When orthorhombic Ir$_2$La$_2$Sn in No. 71 is calculated with DFT-r2SCAN, the N(E$_F$) is 0.72 per eV per atom.